formula  symmetry  case  theory  remark  result
Fd-3m Lu2Sn2O7(110) on Pnma GdGaO3(100)  -  -  r2SCAN+rVV10  -  work of separation 1.32 J/m²; shortest distance across 2.01 Å; interface dipole -0.16 eV
Bi6 O12 Os1  P-1  -  DFT (r2SCAN)  -  density 9.38 g/cm³; energy above competing phases 7 meV/atom; cohesive energy 4.17 eV/atom; states at Fermi level 0.14 per eV per atom
nitrogen  Immm  at 1.5 gigapascals  r2SCAN+D3(BJ)  doubtful: two programs disagree under rev-vdW-DF2  hole mass (harmonic mean over directions) 4.054 m_e
Ba2 Ge1 Mn4 Pb3  Amm2  -  MACE-MPA-0 (machine-learned potential)  not the ground state; doubtful: the cell and its end members may not have kept one structure  energy of mixing from BaMn2Ge2 and BaMn2Pb2 in the I4/mmm structure -10.81 meV/atom
Rh5 Sc4 Ti1  P4/mmm  -  DFT (r2SCAN)  -  states at the Fermi level 0.55 per eV per atom
Se1 Te1 Zn2  P3m1  -  hybrid DFT (HSE06)  -  formation energy -0.7 eV per atom
Au2 Ba3  R-3m  -  r2SCAN+rVV10  -  interband ε2 (0.5 eV) 37; interband ε2 (0.75 eV) 22; interband ε2 (1 eV) 29; interband ε2 (1.25 eV) 28; interband ε2 (1.5 eV) 18; interband ε2 (2 eV) 7.2
WAlSi  P3212  -  DFT (r2SCAN)  -  states at the Fermi level 0.49 per eV per atom
Br6 K2 Sn1 Tl1  P21/c  -  r2SCAN+rVV10  -  states at the Fermi level 0.17 per eV per atom
Al1 B2 In1 P4  Pmm2  at 7.5 gigapascals  DFT (LDA)  -  lowest optical phonon at the zone centre (negative if imaginary) 77.01 cm⁻¹
I4/mmm In(101) on Fd-3m Ge(100), fit 2  -  -  r2SCAN+rVV10  -  shortest distance across 2.74 Å; interface dipole -0.409 eV
Au1 Cl4 K2  P4/mmm  -  r2SCAN+rVV10  -  energy above hull 29 meV/atom; cohesive energy 3.07 eV/atom; density 3.43 g/cm³; formation energy with spin-orbit coupling -1.507 eV/atom
Pd3Se  Cmcm  (110) surface, 13.6 Å film  DFT (PBEsol)  -  density of states within about 0.2 eV of the Fermi level 0.622 states/eV per atom
Al2 Ni1 O5  P4/mmm  -  r2SCAN+U  -  density 3.73 g/cm³; energy above competing phases 357 meV/atom; states at Fermi level 0.56 per eV per atom
ferric sulfate  P21/c  -  hybrid DFT (HSE06)  -  theoretical band gap 3.7 eV
Cl1 Lu1 Mo1 O4  P-1  +1% biaxial strain parallel to (001)  DFT (r2SCAN)  -  lowest optical phonon at the zone centre (negative if imaginary) 62.05 cm⁻¹; mean electronic relative permittivity 3.585; long-wavelength refractive index (mean over directions) 1.893